Simulation summary

ordered Sn0.25Si0.75 (P1), neutral Sn vacancy (VSn) (site 2 of 2), 32-atom cell, Sn-rich | r²SCAN | formation enthalpy 3.5 eV
SnIr2Ba2Si (P4mm), neutral Ba vacancy (VBa) (next to 4 Ir and 4 Sn), 24-atom cell, from the pure elements | r²SCAN (remark: doubtful: it includes the strain energy of another functional's geometry) | formation enthalpy 1.1 eV
Ge3SSeTe (Cm), neutral Se vacancy (VSe), 24-atom cell, from the pure elements | MACE-MPA-0 (machine-learned potential) | formation enthalpy 1.8 eV
Cs3PoSe (P-6), neutral Po vacancy (VPo) (site 2 of 2), 30-atom cell, from the pure elements | vdW-DF-cx (remark: doubtful: it includes the strain energy of another functional's geometry) | formation enthalpy 2.4 eV